Computed values

Within r2SCAN, LaN4Ta2 (130) [Cmcm, No. 63] is found to have a surface energy σ of 1.1 J m⁻².
Within r2SCAN, Cu2OsSc3 (11-20) [P-3m1, No. 164] is found to have a surface energy σ of 1.6 J m⁻².
AgSSc3 (111) [Pnma, No. 62] was studied in r2SCAN, where its surface energy σ equals 1.2 J m⁻².
Within r2SCAN, the (001) surface of Cs3La8Ge7Se9 [Cm] is found to have a surface energy σ of 0.3 J m⁻².
Al2As4Ba2Mg (010) [C2/m, No. 12] (6.1 Å film) was studied in PBEsol (remark: doubtful: the cell's symmetry or starting geometry may have kept it from a lower structure), where its surface energy σ equals 0.9 J m⁻².
Within LDA, CLa2Ni (021) [Cmcm, No. 63] (no spin) is found to have a surface energy σ of 1.0 J m⁻².
Within EAM (force field), the (001) surface of Pt8PdAl2 [C2/m] (11.9 Å film) is found to have a surface energy σ of 2.0 J m⁻².
The (111) surface of NaAlP2S6 [Fdd2] was studied in r2SCAN (remark: may be polar), where its surface energy σ equals 0.3 J m⁻².
The (001) surface of V2Pd3 [Cmcm] (8.7 Å film) was studied in SevenNet-l3i5 (machine-learned potential), where its surface energy σ equals 1.2 J m⁻².
Within r2SCAN, the (010) surface of Nb4B3C2 [Cmcm] is found to have a surface energy σ of 1.6 J m⁻².
Within PET-OMat-S (machine-learned potential), HgTl (110) [Pm-3m, No. 221] (13.3 Å film) is found to have a surface energy σ of 0.2 J m⁻².
The (10-10) surface of LaIr [P63/mmc] (11.5 Å film) was studied in PET-OMAD-S (machine-learned potential), where its surface energy σ equals 1.0 J m⁻².